Calculated properties

1. thorium(IV) sulfide in Fm3̄m, cubic: r2SCAN isochoric thermal pressure coefficient γV at 300 K from r²SCAN 2.65 MPa/K
2. Sb1 Tc1 W1 in F4̄3m, cubic: r2SCAN isochoric thermal pressure coefficient γV at 300 K from r²SCAN 3.43 MPa/K, magnitude of the average linear thermal expansion coefficient at 300 K (r2SCAN) 5.7 ×10⁻⁶ K⁻¹